Calculated properties

With DFT (r2SCAN), we obtain for ZrZnSb2 in P4/mmm a nearest neighbours (Sb–Sb) of 3.01 Å and a nearest neighbours (Zr–Zn) of 3.02 Å.

Calculations on Rh2AuIn in No. 123 with DFT (r2SCAN) yield a mean Bader charge (Rh) of -0.23 e, a mean Bader charge (Au) of -0.35 e and a mean Bader charge (In) of 0.81 e.

Calculations on BaSrCuGa in No. 160 with r2SCAN+rVV10 yield a log moment slope with log volume of -6.98 and a hydrostatic bulk modulus of 16.4 GPa.

With DFT (PBEsol), we obtain for Ba2SrSO6 in Fm-3m (remark: doubtful) a calculated band gap of 3.59 eV.

With DFT (r2SCAN), we obtain for the (110) facet of AuCu3-type NpPd3 a surface energy of 1.57 J/m².

With r2SCAN+rVV10, we obtain for the (010) facet of GaTeBr in No. 58 a surface energy of 0.12 J/m².

With DFT (r2SCAN), we obtain for Ti3TaRu2 in No. 123 a states at Fermi level with spin-orbit coupling of 0.67 per eV per atom and a cohesive energy with spin-orbit coupling of 6.16 eV/atom.

Calculations on MgMnPt2 in No. 47 with SevenNet-0 (machine-learned potential) yield a formation energy of -0.59 eV per atom.

Calculations on Ga2Ge2O7 in No. 14 with DFT (r2SCAN) (remark: no self-trapped carrier was found) yield an electron self-trapping energy of 0.00 eV.

With DFT (PBEsol), we obtain for Sc3Li4Si4 in No. 71 a formation energy of -0.49 eV per atom.

With r2SCAN+SOC, we obtain for Ti2SiN in R-3m (on the lattice of Ti2GeN) a density of states within about 0.2 eV of the Fermi level of 0.697 states/eV per atom and a mean Fermi velocity of 3.959 10⁵ m/s.

Calculations on Ag_Zn–Na_Zn in cubic ZnS with hybrid DFT (HSE06) (remark: shallow levels aren't counted) yield a lowest stable charge of -2 e.

Calculations on amorphous Si37Te63 with r2SCAN+rVV10 (remark: a learned potential made the glass; this method failed its lab check; its conductivities tend to be low) yield a Allen-Feldman thermal conductivity (600 K) of 0.125 W/(m K).

With DFT (r2SCAN), we obtain for Sc2Ru3Ga in No. 166 a site moments (Sc) of -0.20 μB and a site moments (Ru) of 0.83 μB.

Calculations on perovskite LaWN3 with DFT (r2SCAN) yield a nearest neighbours (W–N) of 1.88 Å and a nearest neighbours (La–N) of 2.57 Å.

With DFT (r2SCAN), we obtain for PuReB4 in Pbam a nearest neighbours (B–B) of 1.74 Å, a nearest neighbours (Re–B) of 2.31 Å and a nearest neighbours (Pu–B) of 2.67 Å.